First-principles data

Ru2Ni3Ag in P4/mmm | PBEsol+DMFT | γel: 23.868 mJ/(mol K²)